First-principles data

Within MACE-MPA-0 (machine-learned potential), IMgO6Tl (P312) (at 16 GPa) is found to have a minimum optical phonon frequency ω_min at the Γ point (imaginary modes negative) of 81.69 cm-1.

Within PET-OMAD-S (machine-learned potential), As2BaCu2 (P4/nmm) (+3.6% shear strain between [001] and [100]) is found to have a minimum optical phonon frequency ω_min at the Γ point (imaginary modes negative) of 41.44 cm-1.

Ag2Zn5Al (I4/mmm) was studied in MACE-MPA-0 (machine-learned potential), where its minimum optical phonon frequency ω_min at the Γ point (imaginary modes negative) equals 55.93 cm-1.

CuTe4Y5 (I4/m) was studied in PET-OMat-S (machine-learned potential), where its minimum optical phonon frequency ω_min at the Γ point (imaginary modes negative) equals 50.87 cm-1.

Ag2Au (C2/m) (-2.25% biaxial strain in the (001) plane) was studied in EAM (force field), where its minimum optical phonon frequency ω_min at the Γ point (imaginary modes negative) equals 61.26 cm-1.

CuInSn2 (P4/mmm) was studied in LDA, where its minimum optical phonon frequency ω_min at the Γ point (imaginary modes negative) equals -56.10 cm-1.

Pd4Se (P-421c) (+3.6% uniaxial strain along [001]) was studied in PBEsol, where its minimum optical phonon frequency ω_min at the Γ point (imaginary modes negative) equals 69.10 cm-1.

BHf3N2 (Immm) (-0.75% biaxial strain in the (001) plane) was studied in r2SCAN, where its minimum optical phonon frequency ω_min at the Γ point (imaginary modes negative) equals 124.7 cm-1.